Computed values

According to r²SCAN, La2Ag6Zn (P-3m1) has a R(450 nm) of 52 %, a R(550 nm) of 62 %, a R(633 nm) of 70 % and a R(650 nm) of 71 %.
According to r²SCAN, orthorhombic Sr$_{2}$Ni$_{3}$Si$_{2}$ (Pmma, no. 51) has a R(450 nm) of 46 %, a R(550 nm) of 49 %, a R(633 nm) of 56 % and a R(650 nm) of 57 %.
At the r²SCAN level, Ba2GeSi3 (Fmmm) shows a R(450 nm) of 40 %, a R(550 nm) of 40 %, a R(633 nm) of 46 % and a R(650 nm) of 46 %.
According to r2SCAN+rVV10, rhombohedral La$_{8}$GeBi$_{3}$Te$_{4}$ (R-3m, no. 166) has a R(450 nm) of 34 %, a R(550 nm) of 33 %, a R(633 nm) of 32 % and a R(650 nm) of 31 %.
At the r²SCAN level, tetragonal Y$_{4}$PtZn$_{3}$ (P4/mmm, no. 123) shows a R(450 nm) of 44 %, a R(550 nm) of 47 %, a R(633 nm) of 51 % and a R(650 nm) of 51 %.
According to r²SCAN, orthorhombic AgZn$_{3}$ (Imm2, no. 44) has a R(450 nm) of 75 %, a R(550 nm) of 67 %, a R(633 nm) of 63 % and a R(650 nm) of 62 %.
According to r²SCAN, tetragonal Au (gold) (I4/mmm, no. 139) has a R(450 nm) of 51 %, a R(550 nm) of 57 %, a R(633 nm) of 78 % and a R(650 nm) of 83 %.
At the r²SCAN level, tetragonal Ca$_{2}$MgSn$_{9}$ (P4/mmm, no. 123) shows a R(450 nm) of 80 %, a R(550 nm) of 85 %, a R(633 nm) of 85 % and a R(650 nm) of 86 %.
At the r²SCAN level, monoclinic Ca$_{2}$Ag$_{3}$In$_{2}$ (C2/m, no. 12) shows a R(450 nm) of 63 %, a R(550 nm) of 72 %, a R(633 nm) of 73 % and a R(650 nm) of 73 %.
At the r²SCAN level, tetragonal RuPd (P4/nmm, no. 129) shows a R(450 nm) of 74 %, a R(550 nm) of 77 %, a R(633 nm) of 78 % and a R(650 nm) of 79 %.
At the r²SCAN level, Sc5CSe5 (C2/m) shows a R(450 nm) of 34 %, a R(550 nm) of 32 %, a R(633 nm) of 30 % and a R(650 nm) of 29 %.
According to r²SCAN, YPd7Cu5 (Imm2) has a R(450 nm) of 54 %, a R(550 nm) of 56 %, a R(633 nm) of 58 % and a R(650 nm) of 59 %.
According to r²SCAN, tetragonal TiPt$_{6}$Zn (P4/mmm, no. 123) has a R(450 nm) of 68 %, a R(550 nm) of 65 %, a R(633 nm) of 58 % and a R(650 nm) of 58 %.
At the r²SCAN level, tetragonal Co$_{4}$Ni$_{4}$Rh (I4/mmm, no. 139) shows a R(450 nm) of 66 %, a R(550 nm) of 64 %, a R(633 nm) of 64 % and a R(650 nm) of 65 %.
According to r²SCAN, hexagonal HfTiB$_{4}$ (P6/mmm, no. 191) has a R(450 nm) of 50 %, a R(550 nm) of 54 %, a R(633 nm) of 55 % and a R(650 nm) of 56 %.
According to r²SCAN, monoclinic Mg$_{8}$Ag$_{2}$In (C2/m, no. 12) has a R(450 nm) of 84 %, a R(550 nm) of 84 %, a R(633 nm) of 83 % and a R(650 nm) of 83 %.
At the r²SCAN level, tetragonal Sr$_{2}$Pd$_{3}$Zn$_{4}$Ga (P-4m2, no. 115) shows a R(450 nm) of 60 %, a R(550 nm) of 71 %, a R(633 nm) of 74 % and a R(650 nm) of 73 %.
According to r²SCAN, LaPd (Pnma) has a R(450 nm) of 40 %, a R(550 nm) of 52 %, a R(633 nm) of 55 % and a R(650 nm) of 54 %.
At the r²SCAN level, tetragonal Ca$_{2}$MgAg$_{2}$ (P4/mbm, no. 127) shows a R(450 nm) of 68 %, a R(550 nm) of 79 %, a R(633 nm) of 80 % and a R(650 nm) of 82 %.
According to r²SCAN, NiPd2Zn3 (P-3m1) has a R(450 nm) of 53 %, a R(550 nm) of 57 %, a R(633 nm) of 56 % and a R(650 nm) of 56 %.
According to r²SCAN, monoclinic Th$_{2}$MgRuTl (P2$_{1}$/m, no. 11) has a R(450 nm) of 55 %, a R(550 nm) of 59 %, a R(633 nm) of 59 % and a R(650 nm) of 59 %.
At the r2SCAN+rVV10 level, rhombohedral BaHfBi$_{2}$ (R-3m, no. 166) shows a R(450 nm) of 41 %, a R(550 nm) of 36 %, a R(633 nm) of 41 % and a R(650 nm) of 43 %.
According to r2SCAN+rVV10, monoclinic La$_{4}$SnAsS$_{2}$ (P2/m, no. 10) has a R(450 nm) of 32 %, a R(550 nm) of 29 %, a R(633 nm) of 31 % and a R(650 nm) of 31 %.
According to r²SCAN, tetragonal CoBe$_{3}$ (I4/mmm, no. 139) has a R(450 nm) of 46 %, a R(550 nm) of 51 %, a R(633 nm) of 53 % and a R(650 nm) of 53 %.